DFT results

At the r2SCAN level, eulytite (bismuth orthosilicate) shows a unit cell volume of 1097 Å³ and a number of formula units Z of 4. At the HSE12s level, Ca2AgSn (Fm-3m) shows a unit cell volume (Z = 4) of 435.5 Å³ and a volume per atom of 27.22 Å³. According to PET-OMat-S (machine-learned potential), Ti₃Ag (Pm-3n) has a unit cell volume of 135.6 Å³, a number of atoms in the cell of 8 and a volume per atom of 16.95 Å³. According to MACE-MPA-0 (machine-learned potential), Sr₃Ti₂SnO₉ (P4/mmm) has a unit cell volume of 191.8 Å³ and a number of atoms in the cell of 15. At the r2SCAN level, YZnIn₅ (P4/mmm) shows a unit cell volume of 170.0 Å³, a number of atoms in the cell of 7 and a volume per atom of 24.28 Å³. According to PET-OMAD-S (machine-learned potential), CsAu₂Br₃ (Cmcm) has a unit cell volume of 767.1 Å³ and a number of atoms in the cell of 24. At the MACE-MPA-0 (machine-learned potential) level, TiInO3 (R3c) shows a unit cell volume (hexagonal axes, 30 atoms) of 354.8 Å³. According to HSE06, Rb₃PdH₃ (P4/mbm) has a unit cell volume of 345.4 Å³ and a number of atoms in the cell of 14. At the r2SCAN level, Hf₁₁Ru (Immm) shows a unit cell volume of 510.8 Å³, a number of atoms in the cell of 24 and a volume per atom of 21.28 Å³. At the PBEsol+D3 level, sodium telluride (P4/nmm) shows a unit cell volume (Z = 2) of 170.7 Å³. At the PBEsol level, layered hexagonal aluminum nitride shows a unit cell volume (Z = 2) of 39.20 Å³ and a volume per atom of 9.799 Å³. At the PBEsol level, TaTi5 (P6/mmm) shows a unit cell volume of 99.82 Å³ and a number of atoms in the cell of 6. According to r2SCAN+SOC, Pt₂B (Pnnm) has a unit cell volume of 78.38 Å³, a number of atoms in the cell of 6 and a volume per atom of 13.06 Å³. At the r2SCAN+rVV10 level, SnBiAsS (Pmm2) shows a unit cell volume (4 atoms) of 104.4 Å³. At the PBEsol level, YAu₂Be₂ (P4/nmm) shows a unit cell volume of 159.1 Å³ and a number of formula units Z of 2. At the HSE06 level, Pd₂CuIn₃ (P4/mmm) shows a unit cell volume (Z = 1) of 104.2 Å³.